DFT results

hybrid DFT (HSE06) predicts that zircon-type ZrSiO4 has a HSE06 Young's modulus of 278 GPa, an elastic shear modulus μ at the HSE06 level of 107 GPa, a HSE06 bulk modulus of 226 GPa and a specific modulus of 59.6 GPa cm³/g. Measurements on it find a Young's modulus of 195 GPa (zircon, ceramic, 298 K, monolithic, average of four samples, flexure load-deflection), a shear modulus of 109 GPa (zircon, single crystal, 298 K, isotropic average, nonmetamict) and a bulk modulus of 227 GPa (zircon).